Simulation summary

formula & symmetry & system & expt. & functional & result \\
\hline
Y2Au4Ga3Al & P-4m2 & - & - & r²SCAN & colour CIELAB (L*) 76; colour CIELAB (a*) 3; colour CIELAB (b*) 2; colour CIELAB (C*) 4 \\
YRuSi$_2$ & P2$_1$/m & - & - & r²SCAN & shear modulus 65.1 GPa; Young's modulus 169 GPa; Poisson ratio 0.30; density 5.79 g/cm³; hydrostatic bulk modulus 139 GPa; universal anisotropy index 0.78 \\
BaMg$_2$F$_8$ & C2/m & - & - & r²SCAN & nearest neighbours (F–F) 1.42 Å; nearest neighbours (Mg–F) 1.97 Å; nearest neighbours (Ba–F) 2.79 Å \\
BaPt$_2$As & I$\bar{4}$2d & - & - & r²SCAN & lowest optical phonon at the zone centre (negative if imaginary) 19.82 cm⁻¹ \\
CaMnWO6 & P312 & - & - & MACE-MPA-0 (machine-learned potential) & volume 13.0 Å³ per atom \\
IrSbTe & P2$_1$3 & - & - & N12-SX & theoretical band gap 1.20 eV \\
Cu$_2$MoO$_4$(SeO$_3$) & P2$_1$/c & - & - & r²SCAN+rVV10 and HSE06 & strongest infrared line 630 cm-1; strongest infrared line's intensity 1814 km/mol; total infrared intensity 7286 km/mol; highest polar longitudinal frequency 961 cm-1 \\
Al$_2$Se$_3$ (dialuminum triselenide) & Pmmn & spin-unpolarized & Al2Se3 (phase not stated): cohesive energy 3.93 eV per atom (heats of formation); Al2Se3 (α): density 3.91 g/cm³ & r²SCAN+rVV10 & density 3.73 g/cm³; cohesive energy 4.09 eV/atom \\
AgCrSnS3 & Cmcm & - & - & r²SCAN & field gradient Vzz (Sn) -17.1 ×10²¹ V/m²; field gradient's asymmetry (Sn) 0.00 \\
Sc$_3$Co$_2$In$_3$ & P$\bar{6}$2m & - & - & r²SCAN & largest spin moment within a sphere 1.40 μB; best other order less best altermagnet -3.1 meV per magnetic atom \\
Pd$_3$P$_2$S$_8$ (palladium thiophosphate) & P$\bar{3}$m1 & native sulfur interstitial & - & r²SCAN+rVV10 with HSE06 band edges & zero phonon line (electron capture at charge +1) 1.90 eV; relaxation energy (electron capture at charge +1) 0.74 eV; mean phonon energy (electron capture at charge +1) 13 meV; lower bound on the Huang Rhys factor (electron capture at charge +1) 58.3; classical barrier to nonradiative capture (electron capture at charge +1) 0.46 eV; emission peak if radiative (electron capture at charge +1) 1.16 eV \\
Mg2ZnNiO4 & P2/m & - & - & r²SCAN+U & elastic constant (C46) -17.1 GPa \\
Mg8In3 & C2/m & - & - & r²SCAN & elastic constant (C46) -0.5 GPa \\
Ti$_2$CP & P6$_3$/mmc & - & - & r²SCAN & resistivity times mean free path along worst axis 15.8 ×10⁻¹⁶ Ω m² \\
SrPdBr$_6$ & R$\bar{3}$ & +1% uniaxial deformation along [1$\bar{1}$00] & - & PET-OMAD-S (machine-learned potential) & volume 29.4 Å³ per atom \\
KMnF4 & P21/c & - & - & r²SCAN+U & highest phonon frequency 706 cm-1; highest longitudinal phonon frequency at gamma 704 cm-1; mean phonon frequency 258 cm-1; Debye temperature of the mean phonon frequency 496 K; widest phonon gap 48 cm-1; zero point energy 48.0 meV/atom \\
K$_2$ZnSnSe$_4$ & I$\bar{4}$2m & - & - & DD-r²SCANH with spin-orbit coupling & excess of the least direct gap over the band gap by DD-r2SCANH 0.04 eV \\
C$_{22}$H$_{13}$ClN$_2$ & P$\bar{1}$ & - & - & HSE06 & theoretical band gap 2.75 eV \\
InGaZnO$_4$ (indium gallium zinc oxide) & R3m & arsenic replacing gallium, 1 of 4 replaced & undoped InGaZnO4 (R-3m): band gap 3.5 eV (single crystal) & r²SCAN & theoretical widest gap near the Fermi level 1.105 eV; theoretical gap between filled and empty levels 1.105 eV \\
CuSe6F2 & P-1 & - & - & r²SCAN+rVV10 & energy above hull 111 meV/atom; cohesive energy 2.96 eV/atom; density 4.81 g/cm³ \\
MgZrTe$_2$ & P6$_3$/mmc & - & - & mBEEF & volume 24.9 Å³ per atom \\
Na$_4$LiFeF$_8$ & Cmmm & - & - & r²SCAN+U & effective density of valence states at 300 K 7.2e+20 per cm³; distance to the next valence band of its spin 0.21 eV; distance to the valence top of the other spin 0.70 eV \\
Mg$_2$ZnSeS$_2$ & Cmc2$_1$ & - & - & r²SCAN & largest Pockels coefficient 0.38 pm/V; largest n3r 3.56 pm/V; largest n3r over the permittivity along the field 0.50 pm/V \\
LaPt$_2$Zn$_9$ & I4$_1$/amd & - & - & r²SCAN & formation energy -0.49 eV per atom \\